Computed values

PET-OMat-S (machine-learned potential) predicts that Ni$_{2}$CuIn (P$\bar{6}$m2) has a unit cell volume (12 atoms) of 186.1 Å³. HSE06 gives CaSb$_{2}$O$_{6}$ (C2/m) a unit cell volume of 252.2 Å³ and a number of formula units Z of 2. PBEsol gives InGa$_{2}$AlP$_{4}$ (P$\bar{4}$m2) a cell volume V (8 atoms) of 171.3 Å³ and a volume per atom of 21.41 Å³. PBEsol predicts that IrSi (P2$_{1}$3) has a unit cell volume (Z = 4) of 105.8 Å³.